DFT results

LaAmS$_3$ [#62]
functional: r²SCAN
formation enthalpy: -2.3 eV/atom

CaMgAgGa [F-43m]
functional: PBEsol
formation enthalpy: -0.3 eV/atom